Calculated properties

Calculations on Li3FeMoO5 in P-1 with r2SCAN+U yield a formation energy from the elements of -2.1 eV per atom.

With GGA-PBEsol, we obtain for MgPtGe in F-43m (wavelength: 633, thickness: 10) a chroma C* of 45, a total solar absorptance of a smooth, flat surface of 27 %, a visible light transmittance of a 10 nm thick film of 60 % and a spectral width of the hyperbolic region of 0.00 eV.

Calculations on Li4Pb2Si3O12 in R-3c with r²SCAN yield a computed smallest direct gap of 2.17 eV.

Calculations on Cu2(PO4)F in C2/c with r²SCAN yield a formation energy from the elements of -1.7 eV per atom.

Calculations on HfSi5N8 in I-4 with PBE0@PBE yield a computed band gap of 5.4 eV.

When (NH4)2HPO4 (P21/c) is measured, the formation enthalpy is -376.12 kcal/mol (298 K). With r2SCAN+rVV10, we obtain for phosphammite ((NH4)2HPO4) a formation energy from the elements of -1.1 eV per atom.

Calculations on Li2ZnGe in F-43m with HSEsol yield a computed band gap of 0.4 eV.

With r2SCAN+rVV10, we obtain for KGeP in P63mc an atomic volume of 25 Å³/atom.

Calculations on CaZn in Cmcm (wavelength: 555, thickness: 10) with PBEsol, from the optical spectrum yield a plasma frequency ωp of the free electrons of 4.94 eV.

With GGA-PBE, we obtain for SrZnAl2Si in I4mm a density of 3.84 g/cm³, an E_compound − E_competing phases of -15 meV atom⁻¹, an E_coh of 3.14 eV per atom and an electronic density of states at the Fermi level N(EF) of 0.30 per eV per atom.

Calculations on LiSiBO4 in P1 with DD-r2SCANH yield an energy by which the lowest direct gap exceeds the band gap with the DD-r2SCANH functional of 0.13 eV.

With PET-OMat-S (machine-learned potential), we obtain for Ga2AlPSb2 in I-4m2 a wavenumber of the lowest-lying optical phonon at the Brillouin zone centre (negative if imaginary) of 58.23 1/cm, an isotropic average of the lattice thermal conductivity tensor at 300 K of 16.87 W/m·K, a phonon thermal conductivity κph in the plane normal to c at 300 K of 18.74 W/m·K and a mean phonon thermal conductivity κph at 300 K, excluding phonon-isotope scattering of 17.20 W/m·K.